Computed values

formula & symmetry & system & method & remark & result \\
\hline
Hg2MgZn3S6 & Cm & - & HSE06 & - & d_min(S–first shell) 2.346 angstrom; maximum first-shell bond length around sulfur 2.541 angstrom \\
C6H5O3PSn & Cc & negative charge carriers (e⁻) & HSE06 + SOC & - & maximum power factor per unit relaxation time (PF/τ) at 300 K 14 ×10¹⁰ W/(m K² s); maximum power factor per unit relaxation time (PF/τ) at 600 K 20 ×10¹⁰ W/(m K² s); maximum power factor per unit relaxation time (PF/τ) at 900 K 19 ×10¹⁰ W/(m K² s) \\
P-6m2 NbN(10-10) on F-43m ZrCoBi(110) & - & - & r²SCAN+rVV10 & - & smallest cross-interface atomic separation 2.01 angstrom; interfacial dipole energy 1.82 eV \\
VIr5 & Cmmm & - & r²SCAN & - & bulk modulus B0 355 GPa \\
CdSnPAs & I212121 & - & PET-OMAD-S (machine-learned potential) & - & min. optical phonon freq. at Γ (imag. as negative) 51.17 1/cm \\
LaIn6(100) slab & P4/nbm & thickness t = 9.8 Å & PBEsol & doubtful & average DOS within approximately ±0.2 eV of the Fermi level 0.555 states/eV per atom \\
InMnGaCl6 & P312 & ferromagnetic & mBEEF & - & atomic volume 28.7 Å3/atom \\
La3Pt3Bi4 & I-43d & - & r²SCAN+rVV10 & without LO-TO splitting & highest-frequency Γ mode without LO–TO splitting 132 1/cm \\
Pt12Ni3Cu & P4/mmm & Ag_Pt center (site 3 of 5), with 8.33% silver & LDA & doubtful & total spin moment ms of the cell 2.322 μB \\
Mn3O4 & I41/amd & at 600 K & r²SCAN+U & - & cubic force at classical thermal amplitudes (% of harmonic) 24; 4ph percentage of the scattering rate of heat-carrying modes 10; coherences' conductivity κC as a percentage of total lattice thermal conductivity 11 \\
K2NaAlP2 & Ibam & - & r²SCAN+rVV10 shifted to the HSE06 gap & - & long-wavelength index of refraction 2.38; high-frequency dielectric constant ε∞ 5.68; index of refraction at 589 nm 2.61; optical birefringence (λ → ∞) 0.083; optical anisotropy Δn (589 nm) 0.092; lowest photon energy with direct absorption coefficient α_dir ≥ 1 μm⁻¹ 2.79 eV \\
HfSnO4 & Cmmm & V_O center, atomic position 4i: 0, 0.31, 0 & HSE06 & further charges may be stable & transition level (2+/0) above Ev 2.59 eV; transition level (2+/0) below Ec 1.53 eV; acceptor level (0/−) above Ev 4.10 eV; acceptor level (0/−) below Ec 0.01 eV \\
KIn3Se4 & I422 & - & r²SCAN+rVV10 & - & atomic volume 27.5 Å3/atom \\
ThSi2-type YSi2 & - & under biaxial strain of -1.5% in the (110) plane & r²SCAN & without LO-TO splitting & highest-frequency Γ mode without LO–TO splitting 443 1/cm \\
MgRuAl & Amm2 & in the MgRuGa lattice & vdW-DF3-opt1 & - & average DOS within approximately ±0.2 eV of the Fermi level 0.358 states/eV per atom \\
MgCdSeS & Cc & - & PBEsol & - & atomic volume 25.3 Å3/atom \\